Computed values

1. orthorhombic VCoSi (space group Pnma): r²SCAN net magnetic moment 0.00 μB/atom
2. monoclinic FePd₄Co₄ (space group C2/m): r²SCAN net magnetic moment 1.39 μB/atom
3. tetragonal RuTaO₄ (space group I4₁md): r²SCAN net magnetic moment 0.17 μB/atom
4. monoclinic MnV₃(PO₄)₄ (space group Pm): r²SCAN net magnetic moment 0.42 μB/atom
5. tetragonal CsLiMnTe₂ (space group I4̄m2): PBEsol+SOC (remark: not the ground state) net magnetic moment 1.00 μB/atom
6. tetragonal CaMgBi₂ (space group P4/nmm): r2SCAN+rVV10 net magnetic moment 0.00 μB/atom
7. tetragonal V₈FeCoZn₂ (space group I4/mmm): mBEEF (remark: doubtful) net magnetic moment 0.16 μB/atom
8. orthorhombic La₂InN₃ (space group Pnma): r²SCAN net magnetic moment 0.00 μB/atom
9. orthorhombic NaNp₂F₉ (space group Pnma): r²SCAN net magnetic moment 0.50 μB/atom
10. monoclinic H₂NiO₂ (space group C2/m): rev-vdW-DF2 net magnetic moment 0.00 μB/atom
11. tetragonal K₂ReBr₅Cl (space group I4mm): r2SCAN+rVV10 net magnetic moment 0.00 μB/atom
12. tetragonal Cd₄Te₃Se (space group I4̄2m): r2SCANh net magnetic moment 0.00 μB/atom
13. Ba4ZnGa12Ge4P6 (space group I-43m): r²SCAN net magnetic moment 0.00 μB/atom
14. trigonal Mg₂Hg₇ (space group P3̄m1): r²SCAN net magnetic moment 0.00 μB/atom
15. monoclinic Na₂Cr₂SbS₆ (space group C2/m): r²SCAN net magnetic moment 0.45 μB/atom
16. trigonal BaSr₂CoSi₂O₈ (space group P3̄m1): CAM-B3LYP net magnetic moment 0.21 μB/atom